Calculated properties

Sc₄N₃Br [P6₃/mmc] by r²SCAN+rVV10, for its lowest face → surface formation energy per unit area 0.21 J m⁻², work function 3.96 eV
Cm₃NbO₇ [C222₁] by r²SCAN, for its lowest face → surface formation energy per unit area 0.89 J m⁻², ionization potential of the surface 5.09 eV
MgTa4N3 [R-3m] by r²SCAN, for its lowest face → surface formation energy per unit area 1.91 J m⁻², work function 3.61 eV